Calculated properties

α-quartz GeO2 (P3121), O vacancy, in the growth that favours it most by r2SCAN with HSE06 band edges (remark: further charges may be stable) → formation energy with the Fermi level at midgap 0.62 eV
YOF (Pnma), interstitial oxygen (O<sub>i</sub>), Δμ at the growth limit of lowest defect ΔH<sub>f</sub> by r2SCAN with HSE06 band edges → formation energy with the Fermi level at midgap -0.34 eV
CsSbF<sub>6</sub> (R-3), vacancy on the fluorine sublattice (VF), Δμ at the growth limit of lowest defect ΔH<sub>f</sub> by r2SCAN with HSE06 band edges → formation energy with the Fermi level at midgap 0.93 eV
zinc indium tin phosphide (ZnIn<sub>2</sub>SnP<sub>4</sub>) (I-42m), iron substitutional on tin (FeSn), Δμ at the growth limit of lowest defect ΔH<sub>f</sub> by r2SCAN with HSE06 band edges → formation energy with the Fermi level at midgap 1.63 eV
calcium magnesium selenide (CaMgSe<sub>2</sub>) (R-3m), bromine substitutional on selenium (BrSe), Δμ at the growth limit of lowest defect ΔH<sub>f</sub> by r2SCAN with HSE06 band edges → formation energy with the Fermi level at midgap -0.20 eV
barium magnesium gallium phosphide (Ba<sub>2</sub>MgGa<sub>2</sub>P<sub>4</sub>) (C2/m), oxygen substitutional on phosphorus (OP), Wyckoff 4i, x = 0.48, y = 0, z = 0.23, growth conditions giving the defect its lowest formation energy by r2SCAN with HSE06 band edges → formation energy with the Fermi level at midgap 1.69 eV
Ga2TeS4 (I4/m), Te vacancy, in the growth that favours it most by r2SCAN+rVV10 with HSE06 band edges (remark: further charges may be stable) → formation energy with the Fermi level at midgap 0.45 eV
CaGa2Se4 (I422), Mg on Ga's site, in the growth that favours it most by r2SCAN+rVV10 with HSE06 band edges (remark: further charges may be stable) → formation energy with the Fermi level at midgap 0.49 eV
strontium copper oxide (Sr<sub>4</sub>Cu<sub>2</sub>O<sub>7</sub>) (P2<sub>1</sub>/c), interstitial strontium (Sr<sub>i</sub>), assuming phase equilibrium with the bulk decomposition products by r2SCAN with HSE06 band edges (remark: further charges may be stable) → formation energy with the Fermi level at midgap 4.75 eV
Cd<sub>2</sub>K<sub>3</sub>SbO<sub>6</sub> (C2/m), indium substitutional on cadmium (InCd), Δμ at the growth limit of lowest defect ΔH<sub>f</sub> by r2SCAN with HSE06 band edges (remark: further charges may be stable) → formation energy with the Fermi level at midgap -0.77 eV
β-GaSe (P63/mmc), P on Se's site, in the growth that favours it most by r2SCAN+rVV10 with HSE06 band edges → formation energy with the Fermi level at midgap 0.61 eV
titanite-type CaGe2O5 (C2/c), Li on Ca's site, in the growth that favours it most by r2SCAN with HSE06 band edges (remark: further charges may be stable) → formation energy with the Fermi level at midgap 0.77 eV
ZnGa2Se4 (P-42m), Ga on Zn's site, in the growth that favours it most by r2SCAN with HSE06 band edges → formation energy with the Fermi level at midgap -0.22 eV
Zn<sub>3</sub>Te<sub>2</sub>Se (Cc), antisite tellurium on the zinc sublattice (TeZn), 4a position (0.03, 0.42, 0.02), optimal growth conditions for forming this defect by r2SCAN+rVV10 with HSE06 band edges → formation energy with the Fermi level at midgap 2.23 eV